With LDA, we obtain for the (112̄0) surface plane of rhombohedral ZnAlAsS (R3m, no. 160) (7.8 Å thick film) a calculated minimum direct energy gap of 2.200 eV.

With r²SCAN, we obtain for orthorhombic Yb₂Pd₃Ge₅ (Ibam, no. 72) a density of states at the Fermi energy of 0.48 per eV per atom.

With r²SCAN+rVV10, we obtain for cubic TaIr₃(100) grown on rhombohedral RbNdS₂(101̄4) (remark: this method failed a lab check: work of separation) a W_sep of 1.59 J/m².

With r²SCAN, we obtain for monoclinic Sr₂SnO₂S₂ (C2/m, no. 12) (T = 300 K) a median phonon MFP for thermal transport of 32 nm, a median velocity of the phonons responsible for heat conduction of 2.6 km s⁻¹ and a median τph (heat carriers) of 11 ps.